First-principles data

MoAlB4 (space group No. 71) by r²SCAN → Mo-site V_zz 2.99 ×10²¹ V/m², molybdenum electric field gradient (EFG) asymmetry parameter 0.17, unsigned quadrupole coupling constant (QCC) of Mo 1.59 MHz, position of the highest-frequency peak in the molybdenum NQR spectrum 0.474 MHz, Al-site V_zz 0.95 ×10²¹ V/m², aluminum electric field gradient (EFG) asymmetry parameter 0.40
Ag3Ga2Sn2 (space group No. 2) by r²SCAN → Ga-site V_zz -5.51 ×10²¹ V/m², gallium electric field gradient (EFG) asymmetry parameter 0.48, unsigned quadrupole coupling constant (QCC) of Ga 22.8 MHz, position of the highest-frequency peak in the gallium NQR spectrum 11.8 MHz, Sn-site V_zz -8.14 ×10²¹ V/m², tin electric field gradient (EFG) asymmetry parameter 0.54
NaZnInCl6 (space group No. 163) by r2SCAN+rVV10 → Cl-site V_zz -11.0 ×10²¹ V/m², chlorine electric field gradient (EFG) asymmetry parameter 0.59, unsigned quadrupole coupling constant (QCC) of Cl 21.8 MHz, position of the highest-frequency peak in the chlorine NQR spectrum 11.5 MHz
KPaPuS4 (space group No. 74) by r2SCAN+rVV10 → K-site V_zz 0.085 ×10²¹ V/m², potassium electric field gradient (EFG) asymmetry parameter 0.24, unsigned quadrupole coupling constant (QCC) of K 0.123 MHz, position of the highest-frequency peak in the potassium NQR spectrum 0.062 MHz
Mn2NiGaC (space group P4/mmm) by r²SCAN → Mn-site V_zz -10.8 ×10²¹ V/m², manganese electric field gradient (EFG) asymmetry parameter 0.19, unsigned quadrupole coupling constant (QCC) of Mn 86.5 MHz, position of the highest-frequency peak in the manganese NQR spectrum 25.7 MHz, Ni-site V_zz 3.01 ×10²¹ V/m², nickel electric field gradient (EFG) asymmetry parameter 0.00
SrCaCd2Pb2 (space group No. 156) by r²SCAN → Sr-site V_zz 0.53 ×10²¹ V/m², strontium electric field gradient (EFG) asymmetry parameter 0.00, unsigned quadrupole coupling constant (QCC) of Sr 3.90 MHz, position of the highest-frequency peak in the strontium NQR spectrum 0.651 MHz, Ca-site V_zz 0.11 ×10²¹ V/m², calcium electric field gradient (EFG) asymmetry parameter 0.00
BaIn2F8 (space group No. 12) by r²SCAN → Ba-site V_zz 3.09 ×10²¹ V/m², barium electric field gradient (EFG) asymmetry parameter 0.20, unsigned quadrupole coupling constant (QCC) of Ba 17.6 MHz, position of the highest-frequency peak in the barium NQR spectrum 8.87 MHz, In-site V_zz 2.63 ×10²¹ V/m², indium electric field gradient (EFG) asymmetry parameter 0.27
Cs2Pt3Se4 (space group Fmmm) by r2SCAN+rVV10 → Cs-site V_zz -5.44 ×10²¹ V/m², cesium electric field gradient (EFG) asymmetry parameter 0.53, unsigned quadrupole coupling constant (QCC) of Cs 0.451 MHz, position of the highest-frequency peak in the cesium NQR spectrum 0.094 MHz, Se-site V_zz -5.65 ×10²¹ V/m², selenium electric field gradient (EFG) asymmetry parameter 0.16
Nb5Ga2Ge (space group No. 140) by r²SCAN → Ga-site V_zz 4.59 ×10²¹ V/m², gallium electric field gradient (EFG) asymmetry parameter 0.03, unsigned quadrupole coupling constant (QCC) of Ga 19.0 MHz, position of the highest-frequency peak in the gallium NQR spectrum 9.49 MHz, Ge-site V_zz 10.3 ×10²¹ V/m², germanium electric field gradient (EFG) asymmetry parameter 0.00
LiCdScF6 (space group No. 163) by r²SCAN → Li-site V_zz -0.048 ×10²¹ V/m², lithium electric field gradient (EFG) asymmetry parameter 0.00, unsigned quadrupole coupling constant (QCC) of Li 0.047 MHz, position of the highest-frequency peak in the lithium NQR spectrum 0.023 MHz, Cd-site V_zz -0.49 ×10²¹ V/m², cadmium electric field gradient (EFG) asymmetry parameter 0.00
Ti3SnC (space group Cmcm) by r²SCAN → Sn-site V_zz 20.4 ×10²¹ V/m², tin electric field gradient (EFG) asymmetry parameter 0.44, C-site V_zz 0.35 ×10²¹ V/m², carbon electric field gradient (EFG) asymmetry parameter 0.12
ordered Mg0.5Zn0.5Ag (space group No. 44) by r²SCAN → Mg-site V_zz 0.52 ×10²¹ V/m², magnesium electric field gradient (EFG) asymmetry parameter 0.03, unsigned quadrupole coupling constant (QCC) of Mg 2.50 MHz, position of the highest-frequency peak in the magnesium NQR spectrum 0.751 MHz, Zn-site V_zz -0.32 ×10²¹ V/m², zinc electric field gradient (EFG) asymmetry parameter 0.10
C4H8Cl3MoO2 (space group No. 2) by r2SCAN+rVV10 → Mo-site V_zz 14.4 ×10²¹ V/m², molybdenum electric field gradient (EFG) asymmetry parameter 0.03, unsigned quadrupole coupling constant (QCC) of Mo 7.64 MHz, position of the highest-frequency peak in the molybdenum NQR spectrum 2.29 MHz
Li2CuF5 (space group No. 15) by r²SCAN → Li-site V_zz 0.052 ×10²¹ V/m², lithium electric field gradient (EFG) asymmetry parameter 0.53, unsigned quadrupole coupling constant (QCC) of Li 0.050 MHz, position of the highest-frequency peak in the lithium NQR spectrum 0.026 MHz, Cu-site V_zz 6.62 ×10²¹ V/m², copper electric field gradient (EFG) asymmetry parameter 0.35
RbRa2IO6 (space group No. 148) by r²SCAN → Rb-site V_zz 3.46 ×10²¹ V/m², rubidium electric field gradient (EFG) asymmetry parameter 0.00, unsigned quadrupole coupling constant (QCC) of Rb 11.2 MHz, position of the highest-frequency peak in the rubidium NQR spectrum 5.58 MHz, Ra-site V_zz 8.28 ×10²¹ V/m², radium electric field gradient (EFG) asymmetry parameter 0.00
MnSn2O6 (space group No. 136) by r2SCAN+U → Mn-site V_zz 0.91 ×10²¹ V/m², manganese electric field gradient (EFG) asymmetry parameter 0.64, unsigned quadrupole coupling constant (QCC) of Mn 7.28 MHz, position of the highest-frequency peak in the manganese NQR spectrum 2.04 MHz, Sn-site V_zz 5.04 ×10²¹ V/m², tin electric field gradient (EFG) asymmetry parameter 0.84
SrGeP (space group No. 129) by r2SCAN+rVV10 → Sr-site V_zz 5.83 ×10²¹ V/m², strontium electric field gradient (EFG) asymmetry parameter 0.00, unsigned quadrupole coupling constant (QCC) of Sr 43.0 MHz, position of the highest-frequency peak in the strontium NQR spectrum 7.17 MHz, Ge-site V_zz -19.0 ×10²¹ V/m², germanium electric field gradient (EFG) asymmetry parameter 0.00
Ti4AlC2Se (space group No. 187) by r²SCAN → Se-site V_zz 6.69 ×10²¹ V/m², selenium electric field gradient (EFG) asymmetry parameter 0.00
Tl4UTe5 (space group No. 87) by r2SCAN+rVV10 → Tl-site V_zz -18.1 ×10²¹ V/m², thallium electric field gradient (EFG) asymmetry parameter 0.51
TlCuThTe3 (space group No. 63) by r2SCAN+rVV10 → Th-site V_zz 1.70 ×10²¹ V/m², thorium electric field gradient (EFG) asymmetry parameter 0.30, unsigned quadrupole coupling constant (QCC) of Th 128 MHz, position of the highest-frequency peak in the thorium NQR spectrum 37.8 MHz
Ta3Ga2C (space group No. 213) by r²SCAN → Ta-site V_zz -45.5 ×10²¹ V/m², tantalum electric field gradient (EFG) asymmetry parameter 0.77, unsigned quadrupole coupling constant (QCC) of Ta 3490 MHz, position of the highest-frequency peak in the tantalum NQR spectrum 700 MHz, Ga-site V_zz -4.99 ×10²¹ V/m², gallium electric field gradient (EFG) asymmetry parameter 0.00
Nb2P (space group No. 62) by r²SCAN → P-site V_zz 2.89 ×10²¹ V/m², phosphorus electric field gradient (EFG) asymmetry parameter 0.06
CaAgF6 (space group No. 12) by r²SCAN → Ag-site V_zz 13.4 ×10²¹ V/m², silver electric field gradient (EFG) asymmetry parameter 0.30, Ca-site V_zz 2.34 ×10²¹ V/m², calcium electric field gradient (EFG) asymmetry parameter 0.42, unsigned quadrupole coupling constant (QCC) of Ca 2.31 MHz, position of the highest-frequency peak in the calcium NQR spectrum 0.486 MHz
LiAg2AuBr6 (space group P1) by r2SCAN+rVV10 → Li-site V_zz -0.141 ×10²¹ V/m², unsigned quadrupole coupling constant (QCC) of Li 0.136 MHz, position of the highest-frequency peak in the lithium NQR spectrum 0.068 MHz